Computed values

r2SCAN with HSE06 band edges run on orthorhombic OsTe2 (space group Pnnm), point defect F_Te, in the growth regime where the defect forms most readily (remark: further charges may be stable) finished: formation energy at the VBM for charge state +1 = 2.77 eV, formation energy at the VBM for charge state 0 = 3.14 eV, formation energy at the VBM for charge state -1 = 3.70 eV
r2SCAN with HSE06 band edges run on cubic RhPSe (space group P213), point defect N_Se, in the growth regime where the defect forms most readily finished: formation energy at the VBM for charge state -1 = 3.97 eV
r2SCAN with HSE06 band edges run on B-Ta2O5 (space group C2/c), point defect As_O, Wyckoff position 8f (0.11, 0.45, 0.97), at the chemical potential limit most favorable to the defect (remark: further charges may be stable) finished: formation energy at the VBM for charge state +3 = -6.31 eV, formation energy at the VBM for charge state +2 = -2.37 eV, formation energy at the VBM for charge state 0 = 4.52 eV, formation energy at the VBM for charge state -1 = 8.02 eV
r2SCAN with HSE06 band edges run on orthorhombic Cd2BeO3 (space group Cmc21), point defect Cd_i, in the growth regime where the defect forms most readily (remark: further charges may be stable) finished: formation energy at the VBM for charge state 0 = 3.44 eV
r2SCAN with HSE06 band edges run on ReO3-type UO3, point defect Li_i, host decomposition products as atomic reservoirs (remark: The perfect crystal gains by a distortion that a defect or a carrier set off in another calculation, so it is probably unstable at 0 K, and these numbers are for the undistorted form) finished: formation energy at the VBM for charge state +1 = -1.95 eV, formation energy at the VBM for charge state 0 = 0.51 eV
r2SCAN with HSE06 band edges run on marcasite FeS2 (space group Pnnm), point defect Vac_Fe, in the growth regime where the defect forms most readily (remark: further charges may be stable) finished: formation energy at the VBM for charge state +2 = 0.28 eV, formation energy at the VBM for charge state +1 = 0.70 eV, formation energy at the VBM for charge state 0 = 1.31 eV, formation energy at the VBM for charge state -1 = 2.31 eV, formation energy at the VBM for charge state -2 = 3.46 eV
r2SCAN with HSE06 band edges run on half-Heusler ScNiSb, point defect C_Sb, in the growth regime where the defect forms most readily finished: formation energy at the VBM for charge state +1 = 4.37 eV, formation energy at the VBM for charge state 0 = 3.94 eV, formation energy at the VBM for charge state -1 = 3.96 eV
r2SCAN with HSE06 band edges run on monoclinic CaH2P2O7 (space group C2/c), point defect Mg_Ca, in the growth regime where the defect forms most readily finished: formation energy at the VBM for charge state +1 = -1.24 eV, formation energy at the VBM for charge state 0 = 0.38 eV
r2SCAN with HSE06 band edges run on Sr3CaO4 (space group Cmmm), La on Sr's site, site 4f at 0.25 0.25 0.5, in the growth that favours it most finished: formation energy at the VBM for charge state +1 = -4.11 eV, formation energy at the VBM for charge state 0 = 0.69 eV
r2SCAN with HSE06 band edges run on monoclinic IrSiS (space group P21/c), point defect N_S, in the growth regime where the defect forms most readily finished: formation energy at the VBM for charge state 0 = 4.21 eV, formation energy at the VBM for charge state -1 = 4.43 eV
r2SCAN+rVV10 with HSE06 band edges run on MgZnSe2 (space group I-42d), Zn on Se's site, in the growth that favours it most (remark: further charges may be stable) finished: formation energy at the VBM for charge state -2 = 9.49 eV
r2SCAN with HSE06 band edges run on monoclinic Ca3HfZr2N6 (space group C2/m), point defect Mn_Hf, in the growth regime where the defect forms most readily (remark: further charges may be stable) finished: formation energy at the VBM for charge state +3 = 1.82 eV
r2SCAN with HSE06 band edges run on tetragonal TbSF (space group P4/nmm), point defect Zr_Tb, in the growth regime where the defect forms most readily (remark: further charges may be stable) finished: formation energy at the VBM for charge state +1 = -1.09 eV, formation energy at the VBM for charge state 0 = 0.98 eV
r2SCAN with HSE06 band edges run on diamond cubic Si (space group Fd-3m), point defect Er_Si, in the growth regime where the defect forms most readily finished: formation energy at the VBM for charge state 0 = 4.10 eV, formation energy at the VBM for charge state -1 = 4.85 eV
r2SCAN+rVV10 with HSE06 band edges run on trigonal Cs3Bi2Br9 (space group P-3m1), point defect Vac_Br, 6i, frac. coords. 0.16 0.84 0.66, growth conditions minimizing the defect's E_form finished: formation energy at the VBM for charge state +1 = -0.80 eV, formation energy at the VBM for charge state 0 = 1.06 eV, formation energy at the VBM for charge state -1 = 3.86 eV
r2SCAN with HSE06 band edges run on triclinic Nb2MoO8 (space group P1), point defect F_O, lattice site 1a (1.0 0.55 0.0), growth environment most favourable for its incorporation (remark: further charges may be stable) finished: formation energy at the VBM for charge state +1 = -2.46 eV
r2SCAN+rVV10 with HSE06 band edges run on orthorhombic ZrSnS3 (space group Pnma), point defect Zr_Sn, in the growth regime where the defect forms most readily (remark: further charges may be stable) finished: formation energy at the VBM for charge state +2 = -0.41 eV, formation energy at the VBM for charge state +1 = 0.59 eV
r2SCAN with HSE06 band edges run on BaSi6ON8 (space group Imm2), interstitial H, in the growth that favours it most finished: formation energy at the VBM for charge state +1 = -1.10 eV, formation energy at the VBM for charge state -1 = 5.09 eV
r2SCAN+rVV10 with HSE06 band edges run on MgHg3Se4 (space group P-43m), Mg vacancy, in the growth that favours it most (remark: further charges may be stable) finished: formation energy at the VBM for charge state +4 = 0.38 eV, formation energy at the VBM for charge state +3 = 0.61 eV, formation energy at the VBM for charge state +2 = 0.61 eV, formation energy at the VBM for charge state 0 = 1.40 eV, formation energy at the VBM for charge state -1 = 2.28 eV, formation energy at the VBM for charge state -2 = 2.33 eV
r2SCAN with HSE06 band edges run on monoclinic RbZn4(BO3)3 (space group P2/c), point defect Vac_O, Wyckoff position 4g (0.04, 0.25, 0.89), chemical potential limit giving the lowest defect formation energy (remark: further charges may be stable) finished: formation energy at the VBM for charge state +2 = -2.40 eV, formation energy at the VBM for charge state +1 = 0.05 eV, formation energy at the VBM for charge state 0 = 1.79 eV
r2SCAN+rVV10 with HSE06 band edges run on rhombohedral ordered In0.5Al0.5As (space group R3m), point defect Sn_In, in the growth regime where the defect forms most readily finished: formation energy at the VBM for charge state +1 = -0.59 eV, formation energy at the VBM for charge state 0 = 0.78 eV, formation energy at the VBM for charge state -1 = 2.57 eV
r2SCAN with HSE06 band edges run on tetragonal BeAl2SiN4 (space group I-42m), point defect Be_Al, in the growth regime where the defect forms most readily (remark: further charges may be stable) finished: formation energy at the VBM for charge state 0 = 2.09 eV, formation energy at the VBM for charge state -1 = 3.51 eV
r2SCAN with HSE06 band edges run on orthorhombic ZnSn2O5 (space group Cmcm), point defect Vac_Sn, in the growth regime where the defect forms most readily (remark: further charges may be stable) finished: formation energy at the VBM for charge state -4 = 14.42 eV
r2SCAN with HSE06 band edges run on Au3ScO6 (space group P-1), interstitial Au, in equilibrium with the phases into which the crystal would decompose (remark: further charges may be stable) finished: formation energy at the VBM for charge state +3 = 1.22 eV, formation energy at the VBM for charge state +2 = 1.77 eV, formation energy at the VBM for charge state +1 = 2.47 eV, formation energy at the VBM for charge state 0 = 3.50 eV, formation energy at the VBM for charge state -1 = 5.35 eV